We ran TM on trigonal Rh2Al3 (P-3m1, no. 164) and found that its volume of the unit cell is 75.98 Å³, its number of formula units Z is 1 and its volume per atom is 15.20 Å³.
When trigonal InAlPAs (P3m1, no. 156) is calculated with LDA, the volume of the unit cell is 95.37 Å³ and the number of formula units Z is 1.